r2SCAN+rVV10 shifted to the HSE06 gap gives orthorhombic Ag$_{2}$TeSe$_{2}$S (Cmc2$_{1}$, orthorhombic) a calculated onset above band gap of 0.24 eV, an onset of direct absorption at 10 per μm of 2.42 eV, a direct absorption at 589 nm of 0.16 per μm and an efficiency of an ideal solar cell 0.5 μm thick by direct absorption of 16.9 %. r2SCAN+rVV10 shifted to the HSE06 gap gives triclinic C$_{22}$H$_{18}$Cu$_{4}$I$_{4}$N$_{4}$S$_{2}$ (P$\bar{1}$, triclinic) a calculated onset above band gap of 0.30 eV, an onset of direct absorption at 10 per μm of 2.84 eV, a direct absorption at 589 nm of 0.00 per μm and an efficiency of an ideal solar cell 0.5 μm thick by direct absorption of 11.5 %.